Computed values

Q: What does SevenNet-0 (machine-learned potential) give for CaLaZnNbO6 (space group P1)?
A: The volume of the conventional unit cell is 129.1 Å³ and the number of formula units Z is 1.

Q: What does r2SCAN give for Hf3P4 (space group C2/m)?
A: The volume of the conventional unit cell (14 atoms) is 284.4 Å³.

Q: What does r2SCAN+U give for Co3FeF12 (space group P-1)?
A: The volume of the conventional unit cell (48 atoms) is 695.0 Å³.

Q: What does PET-OMAD-S (machine-learned potential) give for BaMgTe2 (space group R-3m)?
A: The volume of the conventional unit cell (hexagonal axes, Z = 3) is 396.2 Å³.

Task: estimate the r2SCAN result for Ba2W2N5 (space group C2/m).
Answer: volume of the conventional unit cell 303.3 Å³ and number of atoms in the cell 18

Q: What does PBEsol give for BiRuO3 (space group R3c)?
A: The volume of the conventional unit cell (hexagonal axes, Z = 6) is 353.8 Å³ and the volume per atom is 11.79 Å³.

Task: estimate the HSE06 result for LuBiO4 (space group I41/a).
Answer: volume of the conventional unit cell 305.4 Å³, number of atoms in the cell 24 and volume per atom 12.72 Å³

Task: estimate the r2SCAN result for CaAs2P (space group P-1).
Answer: volume of the conventional unit cell (Z = 2) 179.4 Å³ and volume per atom 22.42 Å³

Q: What does r2SCAN give for Ba2Pd6AuGe (space group C2/m)?
A: The volume of the conventional unit cell (20 atoms) is 443.0 Å³ and the volume per atom is 22.15 Å³.

Task: estimate the PBEsol result for CoNiGeSi (space group Pmc21).
Answer: volume of the conventional unit cell 98.01 Å³ and number of atoms in the cell 8

Task: estimate the r2SCAN result for KLuS2 (space group P63/mmc).
Answer: volume of the conventional unit cell (8 atoms) 200.2 Å³ and volume per atom 25.03 Å³

Task: estimate the r2SCAN+rVV10 result for KBaBO3 (space group C2/m).
Answer: volume of the conventional unit cell 364.1 Å³, number of formula units Z 4 and volume per atom 15.17 Å³

Q: What does r2SCAN give for Y2Ge3 (space group Fmmm)?
A: The volume of the conventional unit cell (40 atoms) is 894.8 Å³.

Task: estimate the r2SCAN+D3(BJ) result for Hf4S7Te (space group Pm).
Answer: volume of the conventional unit cell 283.8 Å³ and number of formula units Z 1

Q: What does HSE12s give for CrMoSi4C6 (space group P3m1)?
A: The volume of the conventional unit cell is 130.0 Å³, the number of atoms in the cell is 12 and the volume per atom is 10.84 Å³.

Task: estimate the r2SCAN result for MnAl12 (space group Im-3).
Answer: volume of the conventional unit cell 414.2 Å³, number of atoms in the cell 26 and volume per atom 15.93 Å³

Q: What does PBEsol give for Ir3TiAl4 (space group P2/m) (remark: doubtful: it relaxed to a cell whose proportions differ from the given one's by over 8%)?
A: The volume of the conventional unit cell (Z = 1) is 112.2 Å³.

Q: What does r2SCAN+U+rVV10 give for Fe3Sb2O4Br4 (space group Cmce)?
A: The volume of the conventional unit cell (52 atoms) is 1128 Å³.

Task: estimate the PBEsol result for SrCoPdO6 (space group P-31c).
Answer: volume of the conventional unit cell (18 atoms) 231.6 Å³ and volume per atom 12.87 Å³

Q: What does r2SCAN+rVV10 give for BiFeInTe4 (space group P21/c)?
A: The volume of the conventional unit cell (28 atoms) is 966.3 Å³ and the volume per atom is 34.51 Å³.

Task: estimate the PBEsol result for Hg2SSe (space group P1).
Answer: volume of the conventional unit cell 217.9 Å³ and number of formula units Z 2

Task: estimate the AM05 result for Mg2HfGeO6 (space group R3).
Answer: volume of the conventional unit cell (hexagonal axes, 30 atoms) 320.5 Å³

Task: estimate the r2SCAN result for Ba2CuO2Cl2 (space group I4/mmm).
Answer: volume of the conventional unit cell 279.4 Å³ and number of formula units Z 2

Q: What does r2SCAN+U give for Li2CdFeCl6 (space group P1)?
A: The volume of the conventional unit cell is 207.0 Å³ and the number of atoms in the cell is 10.

Task: estimate the r2SCAN result for BaLaFe2O6 (space group Fm-3m) (remark: doubtful).
Answer: volume of the conventional unit cell 479.1 Å³, number of atoms in the cell 40 and volume per atom 11.98 Å³

Q: What does LAK give for PbSrSn2O6 (space group P-6m2)?
A: The volume of the conventional unit cell (Z = 1) is 154.6 Å³.

Q: What does r2SCAN give for half-Heusler MnPtSn (space group F-43m)?
A: The volume of the conventional unit cell is 239.3 Å³, the number of atoms in the cell is 12 and the volume per atom is 19.95 Å³.

Task: estimate the r2SCAN+rVV10 result for In2Se5 (space group C2/m).
Answer: volume of the conventional unit cell (Z = 2) 381.4 Å³ and volume per atom 27.24 Å³

Q: What does r2SCAN give for Y2NiCu (space group Amm2)?
A: The volume of the conventional unit cell is 166.0 Å³ and the number of formula units Z is 2.

Task: estimate the HSE06 result for Cu2SnSeS2 (space group Cc).
Answer: volume of the conventional unit cell 512.8 Å³ and number of atoms in the cell 24

Q: What does r2SCAN give for Ir4B (space group Pmmn)?
A: The volume of the conventional unit cell is 131.5 Å³ and the number of formula units Z is 2.

Task: estimate the r2SCAN+rVV10 result for BaInCl (space group R-3m).
Answer: volume of the conventional unit cell (hexagonal axes, Z = 6) 611.8 Å³